DFT results

Task: estimate the r2SCAN result for BeCN2 in No. 43.
Answer: magnetic moment 0.00 μB per formula unit

Q: What does PBEsol give for Tb2MgGe2 in P4/mbm (remark: 4f moments left out)?
A: The total magnetic moment per formula unit is 0.00 μB.

Task: estimate the PBEsol result for intermetallic Fe2Au6Li in No. 12 (remark: another spin order may be lower).
Answer: magnetic moment per formula unit 6.36 μB

Q: What does r2SCAN give for intermetallic TiTa3Mn8 in No. 156 (remark: the magnetic order is undecided)?
A: The magnetic moment per formula unit is 5.08 μB.

Task: estimate the r²SCAN+U result for BaNi3V2O10H2 in No. 166.
Answer: net magnetic moment per f.u. 0.00 μB

Q: What does r2SCAN give for NiAs-type IrSb?
A: The total spin moment is 0.00 μB per formula unit.

Q: What does r2SCAN give for PdPt6Cu in Fm-3m?
A: The magnetic moment is 0.00 μB per formula unit.

Q: What does r2SCAN give for yttrium mercury chromium oxide (YHgCr3O8) in No. 186 (remark: another spin order may be lower)?
A: The total magnetic moment is 6.99 μB/formula unit.

Q: What does HSE06 give for Zn2WCu12 in C2/m (remark: another spin order may be lower)?
A: The net magnetic moment is 1.87 μB per formula unit.

Q: What does r2SCAN give for Li5Cl2F3 in No. 129?
A: The total magnetic moment is 0.00 μB/formula unit.

Q: What does r2SCAN give for intermetallic ScNbMo2Ga in No. 129 (remark: the magnetic order is undecided)?
A: The net magnetic moment per f.u. is 0.00 μB.

Q: What does PBE give for λ-samarium orthoborate (remark: 4f moments left out)?
A: The total spin moment per formula unit is 0.00 μB.

Q: What does HSE06 give for AgInS2 in Pna21?
A: The total spin moment per formula unit is 0.00 μB.

Q: What does PBE give for lanthanum manganese titanium oxide (La2MnTiO6) in No. 225 (remark: other calculations of this phase find no net moment)?
A: The total spin moment is 1.00 μB per formula unit.

Q: What does r2SCAN give for ErNbO4 in Cmc21 (remark: 4f moments left out)?
A: The magnetic moment is 0.00 μB/formula unit.

Task: estimate the r²SCAN+rVV10 result for lutetium zinc scandium telluride (LuZnScTe4) in No. 74.
Answer: net magnetic moment per f.u. 0.00 μB

Task: estimate the r2SCAN result for NaFe2O2N in Cc.
Answer: total moment μ_tot 0.00 μB per formula unit

Q: What does r2SCAN give for CuLu2PS2 in No. 12?
A: The magnetic moment is 0.00 μB per formula unit.

Q: What does r2SCAN give for Co2Pt2Cu3 in C2/m (remark: another spin order may be lower)?
A: The magnetic moment per formula unit is 4.41 μB.

Task: estimate the r²SCAN+U+rVV10 result for CrV2Cl6 in Pc.
Answer: net magnetic moment 0.00 μB/formula unit

Task: estimate the PBE+U result for Cs4HgNi3F12 in Cmmm (remark: another spin order may be lower).
Answer: total spin moment 2.0 μB/formula unit

Q: What does PBE give for orthorhombic iridium monosilicide?
A: The total spin moment is 0.00 μB/formula unit.

Q: What does r²SCAN+rVV10 give for CMn2 in No. 164?
A: The total spin moment is 5.05 μB per formula unit.

Q: What does HSE06 give for yttrium manganese germanide (YMn2Ge2) in No. 139 (remark: other calculations of this phase find no net moment)?
A: The magnetic moment per formula unit is 7.30 μB.

Task: estimate the r2SCAN result for barium palladium bismuth antimonide (BaPd2BiSb) in No. 129.
Answer: magnetic moment 0.00 μB/formula unit

Task: estimate the LDA result for platinum monosilicide (PtSi) in No. 19.
Answer: total moment μ_tot 0.00 μB per formula unit

Q: What does r2SCAN give for mercury chromium oxide (Hg3CrO5) in No. 143?
A: The total spin moment is 0.00 μB per formula unit.

Q: What does r2SCAN give for lanthanum tantalum copper silicide (LaTaCuSi) in No. 51?
A: The net moment per formula unit is 0.00 μB.

Q: What does HSE06 give for intermetallic CoNi4Cu in No. 123 (remark: doubtful: the cells may be in different spin or electronic states, so their differences needn't come from the stated change)?
A: The magnetic moment is 4.75 μB per formula unit.

Task: estimate the r²SCAN+D4 result for SbAsSeS2 in Pnma.
Answer: net magnetic moment 0.00 μB/formula unit

Q: What does r2SCAN give for copper iridium oxide (Cu2IrO4) in No. 2?
A: The magnetic moment per formula unit is 0.00 μB.

Task: estimate the PBE result for Ti3Sc7Ge2Si8 in No. 6.
Answer: magnetic moment 0.00 μB/formula unit